Simulation summary

According to PET-MAD-S 1.6 (machine-learned potential), LiPb2O6I (space group Fm-3m) has a unit-cell volume (40 atoms) of 513.8 Å³.